{"compound": "CsHgGa2I8", "space_group": "P-3", "method": "r2SCAN+rVV10", "conventional cell volume [Å³]": 500.6, "number of atoms in the cell": 12}